## monoclinic Si₁₁As₄ (space group C2/m)
r²SCAN results
total magnetic moment per atom: 0.0 μ_B/atom

## orthorhombic Y₅Zn₂Te₂ (space group Cmce)
r²SCAN+rVV10 results
total magnetic moment per atom: 0.1 μ_B/atom

## monoclinic arsenic triselenide (space group P2₁/c)
r²SCAN+rVV10 results
total magnetic moment per atom: 0.0 μ_B/atom

## orthorhombic Ni₅Al (space group Cmmm)
r²SCAN results
total magnetic moment per atom: 0.4 μ_B/atom

## rhombohedral FeWO₃F₃ (space group R3)
r²SCAN results
total magnetic moment per atom: 0.0 μ_B/atom

## triclinic FeC₂N₂S₂ (space group P1̄)
vdW-DF-C09 results
total magnetic moment per atom: 0.0 μ_B/atom

## triclinic WMoO₅ (space group P1̄)
r²SCAN+rVV10 results
total magnetic moment per atom: 0.0 μ_B/atom

## orthorhombic CaSc₃O₅ (space group Cmcm)
r²SCAN results
total magnetic moment per atom: 0.0 μ_B/atom

## hexagonal NpPd₃ (space group P6₃/mmc)
r²SCAN results
total magnetic moment per atom: 0.9 μ_B/atom

## triclinic C₁₆H₂₈CoN₁₀O₁₀ (space group P1̄)
r²SCAN+rVV10 results
total magnetic moment per atom: 0.0 μ_B/atom

## LiYS2 (space group R-3m)
r²SCAN results
total magnetic moment per atom: 0.0 μ_B/atom

## cubic ordered Mg₀.₂₅Zn₀.₇₅Se (space group P4̄3m)
r²SCAN+rVV10 results
total magnetic moment per atom: 0.0 μ_B/atom

## tetragonal Sr₂Ca₄PbSiO₂ (space group I4/mmm)
r²SCAN results
total magnetic moment per atom: 0.0 μ_B/atom

## monoclinic PbHg₁₅Cd₁₆O₃₂ (space group C2/m)
r²SCANh results
total magnetic moment per atom: 0.0 μ_B/atom

## trigonal V₈Zn₂C₃N₃ (space group P3̄m1)
r²SCAN results
total magnetic moment per atom: 0.0 μ_B/atom

## monoclinic MgGa₂GeO₆ (space group C2/c)
r²SCAN results
total magnetic moment per atom: 0.0 μ_B/atom